Calculated properties

With DFT-PBEsol, we obtain for Hf3ZrN in Pm-3m a unit cell volume (Z = 1) of 88.93 Å³ and a volume per atom of 17.79 Å³.